Calculated properties

Compound; Space group; Case; Functional; Mean absorption cross section per unit volume of a small sphere in water at wavelengths from 400 to 700 nm [μm² per μm³]; Mean absorption cross section per unit volume of a small sphere in water at wavelengths from 700 to 1350 nm [μm² per μm³]; Average interband ε2 from 800 to 2500 nm
Ta5Mo4Fe; R-3m; wavelength: 633, thickness: 10; r2SCAN meta-GGA; 12.1; 4.027; 49.1